TaCoGe (P-43m) by PBEsol+DMFT → Sommerfeld constant 1.233 mJ/(mol K²)
Ti3Sb (Pm-3n) by PBEsol+DMFT → Sommerfeld constant 22.536 mJ/(mol K²)
Y3Fe3Sn (Cmcm) by PBEsol+DMFT → Sommerfeld constant 39.424 mJ/(mol K²)
Zr2TiC2(010) slab (C2/m), 4.7 Å slab by PBEsol+DMFT → Sommerfeld constant 12.305 mJ/(mol K²)
MgVN2(11-20) slab (R-3m), 5.8 Å slab by PBEsol+DMFT → Sommerfeld constant 9.796 mJ/(mol K²)
AuCu4Ni2 (P-1) by PBEsol+DMFT → Sommerfeld constant 11.781 mJ/(mol K²)
Ti2CS (R3m), cell parameters taken from Hf2CS by PBEsol+DMFT → Sommerfeld constant 1.964 mJ/(mol K²); vs expt.: unstrained Ti2CS (MAX phase, P63/mmc): Sommerfeld coefficient = 3.8 mJ/(mol K²) (low-temperature heat capacity)
Ni6ZnGe (P-6m2), cell parameters taken from Ni6ZnSn by PBEsol+DMFT → Sommerfeld constant 59.392 mJ/(mol K²)
Sr2TiNbO6 (I4/m), uniaxial ε_[110] = +3%, ε⊥ = 0 by PBEsol+DMFT → Sommerfeld constant 8.34 mJ/(mol K²)
Co6Ni3Cu (Amm2) by PBEsol+DMFT → Sommerfeld constant 211.0 mJ/(mol K²)
HfTiTa2Si2 (Fmm2) by PBEsol+DMFT → Sommerfeld constant 6.822 mJ/(mol K²)
TiAg2 (P4/nmm) by PBEsol+DMFT → Sommerfeld constant 5.007 mJ/(mol K²)
Nb3Co4Al (P4/mmm) by PBEsol+DMFT → Sommerfeld constant 16.448 mJ/(mol K²)
NiS2 (Pnnm), cell parameters taken from NiSe2 by PBEsol+DMFT → Sommerfeld constant 15.081 mJ/(mol K²)
FeSi (Pm-3m) by PBEsol+DMFT → Sommerfeld constant 1.938 mJ/(mol K²); vs expt.: FeSi (cubic, P213): Sommerfeld coefficient = 5.1 mJ/(mol K²) (linear term below 0.1 K, from defect-induced carriers)
TaNiGa(11-20) slab (P-6m2), 4.1 Å slab by PBEsol+DMFT → Sommerfeld constant 5.241 mJ/(mol K²)